| crystal | symmetry | theory | result |
|---|---|---|---|
| C2 Ta1 Ti1 | P4/mmm | r2SCAN | unsigned quadrupole coupling constant (QCC) of Ta 249 MHz; maximum tantalum nuclear quadrupole resonance (NQR) frequency 53.4 MHz |
| Hf4 S8 Y1 | R-3m | r2SCAN | wavelength of the reflectance dip 690 nm; reflectance at the dip 10 % |
| Ag1 Ba1 Mg4 | Pmma | r2SCAN | real part of the dielectric function at 633 nm -12; imaginary part of the dielectric constant at a wavelength of 633 nm 16 |
| fluorite CaF$_2$ (111) on top of orthorhombic Ca$_2$SnO$_4$ (010) | - | r²SCAN+rVV10 | ideal work of separation 0.990 J/m²; shortest interatomic distance across the interface 2.27 angstrom; interface dipole potential step ΔV 0.978 eV |